Compound	Space group	Theory	Remark	Result
CuAg$_2$SbSe$_4$	I-42m, no. 121	MACE-MPA-0 (machine-learned potential)	-	unit cell volume 428.6 Å³; number of formula units Z 2; volume per atom 26.79 Å³
Mg2BiSb3O12	Cmm2	SevenNet-l3i5 (machine-learned potential)	-	unit cell volume (36 atoms) 434.3 Å³
BaAuNiF6	C2	DFT-HSE06	-	unit cell volume (Z = 2) 310.0 Å³; volume per atom 17.22 Å³
β-Ge3N4	P63/m	PET-OMAD-S (machine-learned potential)	-	unit cell volume (Z = 2) 173.2 Å³
Sr2Ru2Ge2N	C2/m	DFT-r2SCAN	-	unit cell volume 282.1 Å³; number of atoms in the cell 14
Pd$_5$Mn	Cmmm, no. 65	DFT-HSE06	-	unit cell volume 180.4 Å³; number of atoms in the cell 12
YTiGe	I4/mmm	PET-OMat-S (machine-learned potential)	-	unit cell volume (12 atoms) 253.2 Å³; volume per atom 21.10 Å³
Pt$_2$KTe$_3$	R-3m, no. 166	DFT-PBE	-	unit cell volume (hexagonal axes) 1137 Å³; number of atoms in the cell 36
Sn$_2$CoCr$_3$	P4mm, no. 99	N12	-	unit cell volume 84.88 Å³; number of formula units Z 1; volume per atom 14.15 Å³
Ba2NiO3	Immm	r²SCAN+U	-	unit cell volume 198.5 Å³; number of formula units Z 2
GaInSe$_2$I$_2$	Cm, no. 8	PET-OMat-S+D3(BJ) (machine-learned potential)	-	unit cell volume 390.9 Å³; number of formula units Z 2
Ag$_2$Na$_2$F$_9$	C2, no. 5	DFT-r2SCAN	-	unit cell volume (26 atoms) 368.9 Å³
K2Na2PbO4	C2/m	DFT-r2SCAN	-	unit cell volume (Z = 2) 304.3 Å³
Ni$_8$Ti	I4/mmm, no. 139	MEAM (force field)	-	unit cell volume 202.4 Å³; number of formula units Z 2; volume per atom 11.24 Å³
Nb$_4$B$_2$SnTe	P-6m2, no. 187	DFT-HSE06	-	unit cell volume (Z = 1) 130.9 Å³
HgCd$_3$S$_3$Se	P3m1, no. 156	Stillinger-Weber (force field)	-	unit cell volume (8 atoms) 205.0 Å³
defect chalcopyrite mercury gallium selenide	-	r²SCANh	-	unit cell volume 364.0 Å³; number of formula units Z 2; volume per atom 26.00 Å³
NiPtSi2	Pmn21	DFT-r2SCAN	-	unit cell volume (8 atoms) 108.7 Å³; volume per atom 13.59 Å³
RbHgBr3	C2/m	SevenNet-0 (machine-learned potential)	-	unit cell volume (20 atoms) 821.7 Å³
Mg3SSe2	Immm	DFT-PBEsol	-	unit cell volume (Z = 2) 231.3 Å³
olivine-type GdNaGeO$_4$	-	DFT-r2SCAN	-	unit cell volume 398.4 Å³; number of formula units Z 4
AlLaS$_3$	R-3c, no. 167	DFT-r2SCAN	-	unit cell volume (hexagonal axes, 30 atoms) 613.8 Å³; volume per atom 20.46 Å³
ZrNa$_2$Rb$_2$S$_3$Se	P1, no. 1	DFT-r2SCAN	-	unit cell volume 321.0 Å³; number of atoms in the cell 9
Sr2AgAl	P4/mmm	DFT-PBEsol	-	unit cell volume 115.6 Å³; number of formula units Z 1
Sn$_3$AgAu$_2$	P-3m1, no. 164	MACE-MPA-0 (machine-learned potential)	-	unit cell volume (12 atoms) 287.9 Å³; volume per atom 23.99 Å³
Be$_2$BO$_4$H	Pbca, no. 61	HSE06+D3	-	unit cell volume (Z = 8) 513.9 Å³
WGa$_3$In$_3$O$_{12}$	R3, no. 146	revTPSS	-	unit cell volume (hexagonal axes, 57 atoms) 655.4 Å³; volume per atom 11.50 Å³
La$_3$Na$_2$PS$_4$	R-3m, no. 166	DFT-r2SCAN	-	unit cell volume (hexagonal axes) 799.2 Å³; number of formula units Z 3
C10H34N4Na2O22P4	P-1	HSE06+D3	doubtful: the cell isn't fully relaxed	unit cell volume (Z = 1) 660.4 Å³
GeSn$_3$S$_7$Te	P3m1, no. 156	r²SCAN+rVV10	-	unit cell volume 277.9 Å³; number of atoms in the cell 12
CaTlF$_3$	R3m, no. 160	DFT-r2SCAN	-	unit cell volume (hexagonal axes, Z = 3) 266.1 Å³
CsLa2Br4Cl	I4/mcm	HSE06+D3	-	unit cell volume (32 atoms) 985.6 Å³; volume per atom 30.80 Å³